* Ni2 O7 V2 (C2/m): HSE06 calculated bandgap energy 3.23 eV